First-principles data

| formula | symmetry | theory | remark | result |
|---|---|---|---|---|
| fcc platinum | - | AM05 | - | volume of the unit cell (4 atoms) 59.62 Å³ |
| Cr3O5 | C2/c, #15 | DFT-PBE | - | volume of the unit cell (Z = 4) 318.1 Å³; volume per atom 9.940 Å³ |
| InAl2P3 | P3m1 | DFT-r2SCAN | - | volume of the unit cell 133.2 Å³; number of atoms in the cell 6 |
| CoCuInNi | Pmmm, #47 | r²SCAN+rVV10 | - | volume of the unit cell (4 atoms) 52.55 Å³ |
| Cd2Mg4OSTe4 | C2, #5 | DFT-PBEsol | - | volume of the unit cell (24 atoms) 653.8 Å³ |
| face-centered cubic iridium | - | vdW-DF2 | - | volume of the unit cell 62.90 Å³; number of atoms in the cell 4 |
| Ge2CO2 | I-4m2 | MACE-MPA-0+D3(BJ) (machine-learned potential) | - | volume of the unit cell 124.4 Å³; number of formula units Z 2 |
| CdNa2Se4Sn | I-42m, #121 | PET-OMAD-S (machine-learned potential) | - | volume of the unit cell (16 atoms) 391.7 Å³; volume per atom 24.48 Å³ |
| Au3Fe | Pmmn, #59 | DFT-r2SCAN | - | volume of the unit cell (Z = 2) 131.8 Å³ |
| InLa2O6Sc | P2_1/c, #14 | MACE-MPA-0+D3(BJ) (machine-learned potential) | - | volume of the unit cell (20 atoms) 274.2 Å³ |
| SrGd7Sc8HO15 | Cm | DFT-r2SCAN | - | volume of the unit cell 1126 Å³; number of formula units Z 2 |
| CoMo2NiSi8 | P2/m, #10 | PET-OMat-S (machine-learned potential) | - | volume of the unit cell 173.1 Å³; number of atoms in the cell 12; volume per atom 14.42 Å³ |
| Al8Nb | I4/mmm, #139 | HISS | - | volume of the unit cell 290.4 Å³; number of formula units Z 2; volume per atom 16.14 Å³ |
| α-PbO2-type tin(IV) oxide | Pbcn, #60 | revPBE | - | volume of the unit cell (Z = 4) 154.6 Å³; volume per atom 12.88 Å³ |
| Fe7Mn | Fm-3m, #225 | SevenNet-l3i5 (machine-learned potential) | - | volume of the unit cell (Z = 4) 345.1 Å³ |
| BiCs2PSr2 | P4mm, #99 | DFT-r2SCAN | - | volume of the unit cell 267.8 Å³; number of formula units Z 1 |
| In | R-3m | PET-OMAD-S (machine-learned potential) | - | volume of the unit cell (hexagonal axes, 9 atoms) 230.9 Å³ |
| silicon(IV) oxide | P1, #1 | DFT-r2SCAN | - | volume of the unit cell (12 atoms) 204.8 Å³ |
| In3AlAs2Sb2 | Cmm2 | r²SCAN+rVV10 | - | volume of the unit cell 476.7 Å³; number of formula units Z 2 |
| BiCuInSe4 | R-3m, #166 | r²SCAN+rVV10 | - | volume of the unit cell (hexagonal axes, 42 atoms) 1048 Å³ |
| Ag6VF12 | P-1 | r²SCANh | - | volume of the unit cell (Z = 1) 280.2 Å³ |
| Eu3O7V2 | I4/mmm, #139 | DFT-r2SCAN | - | volume of the unit cell 293.3 Å³; number of formula units Z 2 |
| NbTa2W5 | I4/mmm, #139 | DFT-r2SCAN | - | volume of the unit cell 264.6 Å³; number of formula units Z 2 |
| Ga3MnNi2 | P4/mmm, #123 | MACE-MPA-0 (machine-learned potential) | - | volume of the unit cell (Z = 1) 77.24 Å³ |
| ordered Ga0.75Al0.25N | P3m1, #156 | GFN1-xTB (tight binding) | - | volume of the unit cell (8 atoms) 102.6 Å³ |
| η-trimanganese dinitride | I4/mmm, #139 | DFT-r2SCAN | - | volume of the unit cell 105.7 Å³; number of formula units Z 2 |
| FeGa6Ru | Pmn2_1, #31 | DFT-r2SCAN | - | volume of the unit cell 264.7 Å³; number of atoms in the cell 16 |
| As2Ge3Te3 | R3m, #160 | rev-vdW-DF2 | - | volume of the unit cell (hexagonal axes, 24 atoms) 624.2 Å³ |
| Bi2La2PSbY2 | P2/m, #10 | DFT-r2SCAN | - | volume of the unit cell 252.4 Å³; number of formula units Z 1 |
| AsFeOSi | P4mm, #99 | DFT-PBEsol | not the ground state | volume of the unit cell (Z = 2) 130.3 Å³ |
| Ac2CaO6V | P2_1/c, #14 | r²SCAN+U | - | volume of the unit cell 279.2 Å³; number of formula units Z 2 |
| B19 IrMo | Pmma, #51 | PET-OMat-S (machine-learned potential) | - | volume of the unit cell 59.82 Å³; number of formula units Z 2 |